compound, symmetry, theory, cell volume V [Å³], number of formula units Z
B3O3N, P63/m, DFT-r2SCAN, 95.62, 2